Calculated properties

intermetallic FeGa2 in I4/mmm, tetragonal
functional: DFT (r2SCAN)
density: 8.06 g/cm³
cohesive energy: 3.40 eV/atom
states at Fermi level: 0.049 per eV per atom

amorphous Te-As-Sb (20 at.% As and 20 at.% Sb, balance Te)
functional: a learned potential
density: 5.794 g/cm³
number density: 30.106 atoms/nm³
mean coordination: 2.893

amorphous Zr0.54Ta0.46O2.23
functional: r²SCAN+rVV10
remark: a learned potential made the glass
density: 6.682 g/cm³
Young's modulus: 120.280 GPa
mean coordination of the cations: 6.219
mean bond length: 2.069 Å
formation energy: -3.347 eV/atom

tantalum chromium ruthenium nitride Ta4Cr3RuN4 in I4mm, tetragonal
functional: DFT (r2SCAN)
density: 12.76 g/cm³
mean distance to the nearest neighbour: 2.101 Å
lattice constant a: 4.252 Å
lattice constant c: 14.92 Å
mean distance from Cr to its nearest neighbour: 2.070 Å
mean distance from Ru to its nearest neighbour: 2.088 Å

ordered Pt2Al0.5Ga0.5 in Pmc21, orthorhombic
functional: DFT (r2SCAN)
density: 16.43 g/cm³
mean distance to the nearest neighbour: 2.580 Å
lattice constant a: 2.816 Å
lattice constant b: 9.398 Å
lattice constant c: 6.696 Å
mean distance from Pt to its 12 nearest neighbours: 2.790 Å

titanium germanide TiGe in P213, cubic
functional: DFT (r2SCAN)
density: 6.15 g/cm³
energy above competing phases: 199 meV/atom
cohesive energy: 4.75 eV/atom
states at Fermi level: 0.91 per eV per atom
experimental value: TiGe (orthorhombic, Pmm2): density 5.86 g/cm³

amorphous Si77Al15Na8 oxide
functional: r²SCAN+rVV10
remark: a learned potential made the glass; the cells have voids
density: 2.30 g/cm³

potassium cobalt oxide K6Co2O5 in P42/mnm, tetragonal
functional: r²SCAN+U
remark: elastically unstable
density: 2.81 g/cm³